DFT results

We ran r2SCAN on tetragonal KTl(SH)2 (I4/m) and found that its volume of the conventional unit cell is 508.3 Å³, its number of formula units Z is 4 and its volume per atom is 21.18 Å³.
We ran r2SCAN+rVV10 on rhombohedral CsIClF (R3m) and found that its conventional cell volume (hexagonal axes) is 371.9 Å³ and its number of formula units Z is 3.
We ran PBEsol on tetragonal Sn2Pb3Ge5 (I-4m2) and found that its conventional cell volume (Z = 2) is 607.4 Å³ and its volume per atom is 30.37 Å³.
We ran PBE on rhombohedral Pd6GeBi (R-3m) and found that its cell volume V (hexagonal axes) is 398.9 Å³, its number of atoms in the cell is 24 and its volume per atom is 16.62 Å³.
When orthorhombic BaTiOF4 (Pbcm) is calculated with HSE06, the conventional cell volume (28 atoms) is 400.7 Å³.
When monoclinic InSn3Bi (P21/m) is calculated with r2SCAN+rVV10, the unit cell volume is 288.1 Å³ and the number of formula units Z is 2.
When cubic potassium hexaboride (KB6) (Pm-3m) is calculated with PBE, the cell volume V (Z = 1) is 75.32 Å³ and the volume per atom is 10.76 Å³.
When monoclinic TaWN2 (Cm) is calculated with PBEsol, the unit cell volume is 288.2 Å³ and the number of atoms in the cell is 24.
We ran PBE+D3(BJ) on alpha-tin monoxide (P4/nmm) and found that its unit-cell volume is 69.90 Å³ and its number of atoms in the cell is 4.
We ran PBEsol on cubic K2SBr6 (Fm-3m) and found that its unit-cell volume (Z = 4) is 1054 Å³.
We ran WC on tetragonal SrGeN2 (I-42d) and found that its unit-cell volume is 229.9 Å³ and its number of formula units Z is 4.
We ran rev-vdW-DF2 on Na (Im-3m) and found that its volume of the conventional unit cell (2 atoms) is 72.56 Å³ and its volume per atom is 36.28 Å³.